Calculated properties

La₃Mn₂Sb₃O₁₄ (R-3m); r2SCAN with spin–orbit coupling; magnetic anisotropy constant 0.047 MJ/m³; magnetic anisotropy energy 0.043 meV per magnetic atom
HfMn₂Ga₄ (I4/mmm); r2SCAN with spin–orbit coupling; magnetic anisotropy constant 1.56 MJ/m³; magnetic anisotropy energy 0.52 meV per magnetic atom